Fe$_5$Ni$_7$ (C2/m, #12) / DFT-PBEsol / spin polarisation near the Fermi level: -48.72 % / largest spin moment on one atom: 2.662 μB
UCo6Ge6 (P6/mmm), +1.6% uniaxial strain along [11-20] / DFT-PBEsol / spin polarisation near the Fermi level: 28.79 % / largest spin moment on one atom: 1.556 μB / energy relative to the unstrained cell: 2.619 meV/atom / uniaxial stress, positive in tension: 3.842 GPa
Co7Cu (Fm-3m) / DFT-HSE06 / spin polarisation near the Fermi level: -21.18 % / largest spin moment on one atom: 2.168 μB